First-principles data

Crystal & Symmetry & Functional & Energy width ΔE of the hyperbolic window [eV] & Mean imaginary part of the interband dielectric function from 800 to 2500 nm \\
\hline
SrNiGa & No. 12 & DFT (r2SCAN) & 0.00 & 35 \\